crystal & space group & method & result \\
\hline
Pt2S3Se & Pm, no. 6 & r²SCAN+rVV10 & volume of the conventional unit cell 116.1 Å³; number of formula units Z 1 \\
HfZr2NbO8 & I4/mmm, no. 139 & DFT-r2SCAN & volume of the conventional unit cell (24 atoms) 257.6 Å³ \\
Zr3Pt & Pm-3n, no. 223 & r²SCAN+rVV10 & volume of the conventional unit cell (8 atoms) 159.5 Å³ \\
ScTiSbO6 & Pnc2, no. 30 & r²SCAN+rVV10 & volume of the conventional unit cell 397.4 Å³; number of atoms in the cell 36 \\